Q: What does HSE06 give for the (001) face of PuSb (plutonium monoantimonide) (space group Fm$\bar{3}$m) (12.3 Å film)?
A: The theoretical VBM–CBM gap is 0.00 eV.

Q: What does r²SCAN give for Si in dilute solid solution in LaAsS (space group Pnma) (remark: it replaces As; with a chemical potential of -0.42 eV for the replaced atom)?
A: The impurity solution energy relative to its pure element is 0.97 eV.

Task: estimate the r²SCAN result for Fe$_{4}$Co (space group Fmmm).
Answer: small-sphere absorption in water over the 400–700 nm range 15 μm²/μm³ and small-sphere absorption in water over the 700–1350 nm range 5.5 μm²/μm³

Task: estimate the r²SCAN+rVV10 result for glassy SiO$_{2}$-ZnO (31 mol% ZnO, balance SiO$_{2}$) (remark: a learned potential made the glass).
Answer: Cahill-Pohl lower limit to the thermal conductivity at 300 K 0.92 W/(m K), Cahill–Pohl κ$_{min}$(T → ∞) 1.0 W/(m K), longitudinal sound speed c$_{L}$ 4.97 km/s and transverse sound velocity v$_{t}$ 2.89 km/s

Q: What does r²SCAN give for Zn2AlAsO6 (space group C2/c) (at 300 K)?
A: The κ$_{L}$,a is 9.2 W/(m K), the κ$_{L}$ along b is 11 W/(m K) and the lattice thermal conductivity κ$_{l}$ in the c direction is 13 W/(m K).

Q: What does r²SCAN give for TiMoCrMn (space group F$\bar{4}$3m)?
A: The small-sphere absorption in water over the 400–700 nm range is 7.2 μm²/μm³ and the small-sphere absorption in water over the 700–1350 nm range is 3.9 μm²/μm³.

Q: What does r²SCAN give for Ac$_{2}$UNpO$_{8}$ (space group P$\bar{1}$)?
A: The ΔE$_{hull}$ is 65 meV per atom, the energy of cohesion is 6.90 eV atom⁻¹, the ρ is 9.63 g/cm³ and the SOC-corrected formation energy is -3.614 eV atom⁻¹.

Task: estimate the r²SCAN+U result for orthorhombic sodium manganese dioxide.
Answer: dE_g/dP -16.1 meV/GPa, theoretical V(dE_g/dV) 1.55 eV, theoretical dE_g^dir/d ln V 1.49 eV, log-log slope of magnetic moment versus volume 0.17 and bulk modulus (K) 96.0 GPa